* MgHfAgAu (F$\bar{4}$3m): r2SCAN occupation n_5d per Hf atom 3.4, occupied Hf 5d band center relative to the Fermi level -2.36 eV, occupation n_4d per Ag atom 9.7, occupied Ag 4d band center relative to the Fermi level -5.49 eV, occupation n_5d per Au atom 9.6, occupied Au 5d band center relative to the Fermi level -5.31 eV
* PbZnCl4 (I41/amd): r2SCAN+rVV10 occupation n_6s per Pb atom 2.0, lead 6s band centre (filled states only, valence band top at zero) -5.70 eV, occupation n_6p per Pb atom 1.2, occupation n_3d per Zn atom 10, zinc 3d band centre (filled states only, valence band top at zero) -5.08 eV, occupation n_3p per Cl atom 5.6
* MnNiPt$_3$ (Cmcm): r2SCAN occupation n_3d per Mn atom 5.5, occupied Mn 3d band center relative to the Fermi level -2.86 eV, occupation n_3d per Ni atom 8.7, occupied Ni 3d band center relative to the Fermi level -2.12 eV, occupation n_5d per Pt atom 9.0, occupied Pt 5d band center relative to the Fermi level -3.45 eV
* ordered MoAs$_{1.5}$P$_{0.5}$ (Cm): r2SCAN occupation n_4d per Mo atom 5.4, occupied Mo 4d band center relative to the Fermi level -3.18 eV, occupation n_4s per As atom 1.6, occupied As 4s band center relative to the Fermi level -11.75 eV, occupation n_4p per As atom 3.3, occupied As 4p band center relative to the Fermi level -4.33 eV
* LaPd$_5$Ge$_2$ (Immm): r2SCAN occupation n_4s per Ge atom 1.4, occupied Ge 4s band center relative to the Fermi level -9.36 eV, occupation n_4p per Ge atom 2.7, occupied Ge 4p band center relative to the Fermi level -3.91 eV
* Am$_6$VO$_{12}$ (R$\bar{3}$): r2SCAN occupation n_2p per O atom 4.7, occupied O 2p band center relative to the Fermi level -4.09 eV
* TiPt$_6$In (P4/mmm): r2SCAN occupation n_5p per In atom 2.1, occupied In 5p band center relative to the Fermi level -4.79 eV
* Zr2BCl2 (R-3m): r2SCAN+rVV10 occupation n_4d per Zr atom 2.7, occupied Zr 4d band center relative to the Fermi level -2.94 eV, occupation n_2p per B atom 2.6, occupied B 2p band center relative to the Fermi level -2.06 eV, occupation n_3p per Cl atom 5.3, occupied Cl 3p band center relative to the Fermi level -5.47 eV
* Zr$_{12}$IrIn$_3$ (P4/mmm): r2SCAN occupation n_4d per Zr atom 3.1, occupied Zr 4d band center relative to the Fermi level -1.51 eV, occupation n_5d per Ir atom 7.9, occupied Ir 5d band center relative to the Fermi level -3.05 eV, occupation n_5s per In atom 1.1, occupied In 5s band center relative to the Fermi level -6.22 eV
* Pd$_3$Au$_2$Bi (P$\bar{3}$m1): r2SCAN occupation n_4d per Pd atom 9.4, occupied Pd 4d band center relative to the Fermi level -2.65 eV, occupation n_5d per Au atom 9.7, occupied Au 5d band center relative to the Fermi level -4.11 eV, occupation n_6s per Bi atom 1.8, occupied Bi 6s band center relative to the Fermi level -11.17 eV
* C15H17N5O2 (P-1): r2SCAN+rVV10 occupation n_2p per C atom 2.7, carbon 2p band centre (filled states only, valence band top at zero) -4.73 eV, occupation n_1s per H atom 0.7, hydrogen 1s band centre (filled states only, valence band top at zero) -4.90 eV, occupation n_2p per O atom 4.4, oxygen 2p band centre (filled states only, valence band top at zero) -3.77 eV
* MgRh2CuB (P4/mmm, #123): r2SCAN occupation n_4d per Rh atom 8.5, occupied Rh 4d band center relative to the Fermi level -2.43 eV, occupation n_3d per Cu atom 9.7, occupied Cu 3d band center relative to the Fermi level -3.39 eV, occupation n_2p per B atom 2.6, occupied B 2p band center relative to the Fermi level -4.61 eV
* KAlSb$_4$ (Pnma): r2SCAN+rVV10 occupation n_3p per K atom 6.0, potassium 3p band centre (filled states only, valence band top at zero) -14.73 eV, occupation n_3p per Al atom 2.0, occupation n_5s per Sb atom 1.7, antimony 5s band centre (filled states only, valence band top at zero) -9.03 eV, occupation n_5p per Sb atom 3.4
* Cs$_2$KUF$_8$ (I$\bar{4}$m2): r2SCAN+U occupation n_5p per Cs atom 5.9, cesium 5p band centre (filled states only, valence band top at zero) -6.24 eV, occupation n_3p per K atom 6.0, potassium 3p band centre (filled states only, valence band top at zero) -11.84 eV, occupation n_6d per U atom 1.3, uranium 6d band centre (filled states only, valence band top at zero) -4.48 eV
* SrLa$_2$SnC (P4/mmm): r2SCAN occupation n_5d per La atom 2.0, occupation n_4f per La atom 0.2, occupied La 4f band center relative to the Fermi level -1.10 eV, occupation n_5s per Sn atom 1.5, occupied Sn 5s band center relative to the Fermi level -6.68 eV, occupation n_5p per Sn atom 3.5
* MnNb$_2$O$_6$ (C2/m): r2SCAN+U occupation n_3d per Mn atom 5.1, manganese 3d band centre (filled states only, valence band top at zero) -2.37 eV, occupation n_4d per Nb atom 2.6, niobium 4d band centre (filled states only, valence band top at zero) -4.66 eV, occupation n_2p per O atom 4.9, oxygen 2p band centre (filled states only, valence band top at zero) -3.43 eV
* La$_3$ZrN$_4$ (Cmmm): r2SCAN occupation n_5d per La atom 1.5, occupied La 5d band center relative to the Fermi level -2.73 eV, occupation n_4f per La atom 0.2, occupied La 4f band center relative to the Fermi level -2.28 eV, occupation n_4d per Zr atom 2.1, occupied Zr 4d band center relative to the Fermi level -3.04 eV
* ScZrRuAl (P4mm): r2SCAN occupation n_3p per Al atom 2.4, occupied Al 3p band center relative to the Fermi level -2.78 eV
* Mn3NiRh2As3 (Amm2): r2SCAN occupation n_4s per As atom 1.6, occupied As 4s band center relative to the Fermi level -12.63 eV, occupation n_4p per As atom 3.9, occupied As 4p band center relative to the Fermi level -4.95 eV
* Lu$_2$Pd$_2$Pb (P4/mbm): r2SCAN occupation n_5d per Lu atom 2.0, occupied Lu 5d band center relative to the Fermi level -2.72 eV, occupation n_4f per Lu atom 14, occupied Lu 4f band center relative to the Fermi level -5.22 eV, occupation n_4d per Pd atom 9.3, occupied Pd 4d band center relative to the Fermi level -3.49 eV
* LiCoMnO4 (Imma): r2SCAN+U occupation n_3d per Co atom 7.2, cobalt 3d band centre (filled states only, valence band top at zero) -1.86 eV, occupation n_3d per Mn atom 4.8, manganese 3d band centre (filled states only, valence band top at zero) -4.13 eV, occupation n_2p per O atom 5.0, oxygen 2p band centre (filled states only, valence band top at zero) -3.22 eV
* YFe$_2$CmO$_6$ (Pmc2$_1$): r2SCAN+U Cm 5f electron count per atom (filled states) 7.1, ε_5f − E$_{VBM}$ (Cm, occupied states) -0.77 eV, occupation n_2p per O atom 5.0, oxygen 2p band centre (filled states only, valence band top at zero) -2.66 eV
* C$_{16}$H$_4$F$_8$S$_4$ (P2$_1$/c): r2SCAN+rVV10 occupation n_2p per F atom 4.9, fluorine 2p band centre (filled states only, valence band top at zero) -8.29 eV
* CsGeH$_3$ (Pnma): r2SCAN occupation n_1s per H atom 1.1, hydrogen 1s band centre (filled states only, valence band top at zero) -3.96 eV